Calculated properties

| Compound | Case | Method | Maximum p-type power factor (direction-averaged, from a model fitted to full matrix elements) [μW/(cm K²)] |
|---|---|---|---|
| zinc-blende BeTe | carriers: holes | a model fitted to full electron-phonon transport (PBEsol, on bands fitted to HSE06's, with spin-orbit coupling) | 36 |